ErInCu<sub>4</sub> in #216, with the lattice vectors of ErAuCu<sub>4</sub> / mBEEF / near-Fermi-level density of states (DOS, window half-width ≈ 0.2 eV): 0.985 states/eV per atom / spin polarization around the Fermi energy: -87.62 % / largest local magnetic moment (spin contribution): 2.620 μB
Mg<sub>3</sub>La<sub>3</sub>PdIn<sub>2</sub>, thin (10-10)-oriented layer, roughly 13 angstroms thick, using the ordered phase's crystallographic axes / HSE06 / near-Fermi-level density of states (DOS, window half-width ≈ 0.2 eV): 0.853 states/eV per atom